First-principles data

Task: estimate the HISS result for Nb7Sn [I4/mmm, No. 139].
Answer: computed E_g 0.0 eV

Q: What does DFT-HSE06 give for TiCu2Sb [P4/mmm, No. 123]?
A: The K_0 is 122 GPa.

Q: What does DFT-r2SCAN give for Fe2PtGa [P4/mmm, No. 123]?
A: The Fermi-level density of states is 0.55 per eV per atom.

Q: What does DFT-r2SCAN give for Ti3Ru2Sn3 [P-62m, No. 189]?
A: The elastic stiffness C11 is 234 GPa, the elastic stiffness C12 is 116 GPa, the elastic stiffness C13 is 81.1 GPa, the elastic stiffness C33 is 252 GPa and the elastic stiffness C44 is 65.1 GPa.

Task: estimate the MACE-MPA-0 (machine-learned potential) result for YPt2Ag3 [Imm2, No. 44].
Answer: volume 19 Å3/atom

Task: estimate the MACE-MPA-0 (machine-learned potential) result for Pt4PdNi [Cmmm, No. 65].
Answer: volume 15 Å3/atom

Q: What does GFN1-xTB (tight binding) give for Ge5Si2C [Cmm2, No. 35] (at 16 gigapascals)?
A: The lowest zone-centre optic mode frequency (negative when imaginary) is 46.16 cm-1.

Task: estimate the DFT-r2SCAN result for MnPd2Au [P4/mmm, No. 123].
Answer: occupation n_3d per Mn atom 5.4, DOS-weighted average of E − E_F over occupied Mn 3d states -3.04 eV, occupation n_4d per Pd atom 9.4, DOS-weighted average of E − E_F over occupied Pd 4d states -2.48 eV, occupation n_5d per Au atom 9.7 and DOS-weighted average of E − E_F over occupied Au 5d states -4.47 eV

Q: What does DFT-r2SCAN give for Ba4Sn5Ge2 [P2/m, No. 10]?
A: The reflectance (λ = 450 nm) is 44 %, the reflectance (λ = 550 nm) is 44 %, the reflectance (λ = 633 nm) is 46 % and the reflectance (λ = 650 nm) is 46 %.

Task: estimate the r²SCAN+U and HSE06 result for SrAg2MnV2O8 [C2/c, No. 15].
Answer: low-frequency dielectric constant 13

Q: What does DFT-HSE06 give for Ca4Ir2Rh2AlGa [C2, No. 5]?
A: The computed E_g is 0.0 eV.

Task: estimate the r²SCAN+rVV10 shifted to the HSE06 gap result for C16H16N4OS [P-1, No. 2].
Answer: principal refractive index at 589 nm (axis inclined 35° to c) 1.73, refractive index for 589 nm light polarised at an angle of 39° to the b-axis 1.83 and real part of the refractive index at 589 nm with the electric field 36° off the a axis 2.23

Task: estimate the DFT-r2SCAN result for FeNi12Si3 [P4/mmm, No. 123].
Answer: Fe 3d partial density of states at the Fermi level per eV per Fe atom 0.11, Ni 3d partial density of states at the Fermi level per eV per Ni atom 0.61 and Si 3p partial density of states at the Fermi level per eV per Si atom 0.11

Q: What does DFT-HSE06 give for silicon ditelluride [I4/mcm, No. 140] (at 4.5 gigapascals)?
A: The N(E) within ~0.2 eV of E_F is 0.237 states/eV per atom.

Task: estimate the DFT-HSE06 result for the point defect Y_{Sr} in SrLaAgSe2S [Cmcm, No. 63].
Answer: (+/0) CTL above the VBM 2.26 eV and (+/0) CTL below the CBM 0.05 eV

Q: What does r²SCAN+rVV10 give for AgAlI4 [I-4, No. 82]?
A: The volume is 38 Å3/atom.

Q: What does DFT-r2SCAN give for CaYAg2 [P4/mmm, No. 123]?
A: The ε_2^inter(3 eV) is 4.6 and the ε_2^inter(5 eV) is 4.1.

Q: What does DFT-r2SCAN give for the (001) face of calcium tetraboride [P4/mbm, No. 127] (terminated by a half layer of Ca over B)?
A: The average surface stress (f_xx + f_yy)/2 (positive in tension) is 0.9 N/m.

Q: What does DFT-r2SCAN give for CoPd5Pb4Se2S2 [P-1, No. 2]?
A: The ΔH_f is -0.4 eV atom⁻¹.

Task: estimate the r²SCAN shifted to the HSE06 gap result for Ba2Cu2P2Te2O13 [C2/c, No. 15].
Answer: long-wavelength refractive index 1.85, clamped-ion dielectric permittivity ε(∞) 3.42, refractive index at 589 nm 1.88, birefringence Δn at long wavelengths 0.159, birefringence at 589 nm 0.184 and Abbe number (ν_d) 35

Task: estimate the DFT-HSE06 result for Cs2TlBiO3 [P213, No. 198].
Answer: computed E_g^dir 2.71 eV, computed band gap with SOC 2.12 eV, volumetric mass density 6.15 g/cm3 and ΔE vs. competing phases -31 meV/atom

Q: What does DFT-r2SCAN give for MgZrN2 [I41/amd, No. 141]?
A: The computed E_g is 1.0 eV.

Q: What does PBEsol+DMFT give for Fe4IrPdGe2 [P-4m2, No. 115]?
A: The largest long-lived d-shell local moment in the paramagnetic state is 2.428 Bohr magnetons and the largest instantaneous d-shell moment m_inst is 2.666 Bohr magnetons.

Q: What does DFT-r2SCAN give for Ca2Pd5InAl2 [P4/mbm, No. 127]?
A: The distance between the nearest palladium and aluminum atoms is 2.48 Å, the distance between the nearest palladium and indium atoms is 2.84 Å and the distance between the nearest calcium and aluminum atoms is 2.93 Å.